DFT results

- HfTa₃Si₂ [Fmm2, #42]: r2SCAN unit cell volume (Z = 4) 396.7 Å³, volume per atom 16.53 Å³
- CsMn₂AsS [Cmmm, #65]: r2SCAN+rVV10 unit cell volume (20 atoms) 499.6 Å³
- FeMoO₄ [P2/c, #13]: r2SCAN+U volume of the conventional unit cell 150.1 Å³, number of atoms in the cell 12
- Li2NiCoO4 [P2/m]: r2SCAN+U cell volume 65.36 Å³, number of formula units Z 1
- cubic CuSe₂: PET-OMat-S (machine-learned potential) volume of the unit cell (12 atoms) 232.9 Å³
- MgZn₂O₃ [P3m1, #156]: PBEsol unit-cell volume (Z = 2) 142.4 Å³
- 1T-PtS₂: r2SCAN0 unit-cell volume (Z = 1) 62.10 Å³
- LiIrSiO4 [Imma]: r2SCAN cell volume V (Z = 4) 279.2 Å³, volume per atom 9.970 Å³
- InB₂P₃ [P3m1, #156]: r2SCAN cell volume (Z = 1) 96.12 Å³
- Li₂CaAg₂Bi₂ [R3̄m, #166]: PBEsol unit cell volume (hexagonal axes, 21 atoms) 468.3 Å³, volume per atom 22.30 Å³
- Mo₅As₄ [I4/m, #87]: r2SCAN conventional cell volume (Z = 2) 304.9 Å³
- Li4CdN2 [R-3m]: PET-OMAD-S (machine-learned potential) cell volume (hexagonal axes, Z = 3) 227.9 Å³
- IrSBr5 [P-1]: LDA cell volume V (14 atoms) 360.5 Å³
- TaVIrCo2 [Cmmm]: r2SCAN conventional cell volume (20 atoms) 260.0 Å³, volume per atom 13.00 Å³
- LaNb6Sn6 [Immm]: r2SCAN cell volume (26 atoms) 565.0 Å³
- Y2Pt10Cd3Ga [Amm2]: r2SCAN cell volume V (32 atoms) 544.3 Å³